Calculations on ellisite (Tl3AsS3) with PBE yield a unit-cell volume (hexagonal axes, Z = 3) of 614.1 Å³.
Calculations on CuSbTe2 (space group R-3m, No. 166) with PBEsol yield a unit-cell volume (hexagonal axes, Z = 3) of 295.0 Å³.
With r2SCAN, we obtain for cubic CdS (space group F-43m, No. 216) a unit-cell volume of 203.1 Å³ and a number of atoms in the cell of 8.
With r2SCAN, we obtain for SrCdAlF7 (space group P4mm, No. 99) a unit-cell volume of 132.0 Å³, a number of formula units Z of 1 and a volume per atom of 13.20 Å³.
Calculations on InGaBAlP4 (space group Pm) with GFN1-xTB (tight binding) yield a unit-cell volume of 163.0 Å³ and a number of formula units Z of 1.
Calculations on SnPtS4 (space group P2/m) with SevenNet-l3i5+D3(BJ) (machine-learned potential) yield a unit-cell volume (Z = 1) of 119.8 Å³.
With HSEsol, we obtain for Hg20BeS21 (space group P3, No. 143) a unit-cell volume (Z = 1) of 1022 Å³.
With r2SCAN, we obtain for Ru4RhAl5 (space group P4/mmm, No. 123) a unit-cell volume (10 atoms) of 132.4 Å³.
Calculations on MgHg5Se4Te2 (space group P31m, No. 157) with SevenNet-l3i5 (machine-learned potential) yield a unit-cell volume of 389.5 Å³, a number of formula units Z of 1 and a volume per atom of 32.46 Å³.
Calculations on Hf3Zr5N8 (space group R-3m, No. 166) with r2SCAN yield a unit-cell volume (hexagonal axes) of 570.7 Å³ and a number of formula units Z of 3.
Calculations on InZnAs2 (space group P2/m, No. 10) with PBEsol yield a unit-cell volume of 83.12 Å³, a number of atoms in the cell of 4 and a volume per atom of 20.78 Å³.
Calculations on Y2InGa3N6 (space group P31m) with PBEsol yield a unit-cell volume of 169.8 Å³, a number of atoms in the cell of 12 and a volume per atom of 14.15 Å³.
Calculations on FePd (space group R-3m, No. 166) with EAM (force field) yield a unit-cell volume (hexagonal axes) of 79.69 Å³ and a number of atoms in the cell of 6.
With r2SCAN, we obtain for Hf(AsO4)F (space group C2/m) a unit-cell volume (28 atoms) of 358.4 Å³.
Calculations on Ca5Mg4Y (space group P4/mmm) with PBEsol yield a unit-cell volume of 313.1 Å³, a number of formula units Z of 1 and a volume per atom of 31.31 Å³.
Calculations on Hg3ZnCdSeTe4 (space group Cm, No. 8) with AM05 yield a unit-cell volume of 653.6 Å³, a number of atoms in the cell of 20 and a volume per atom of 32.68 Å³.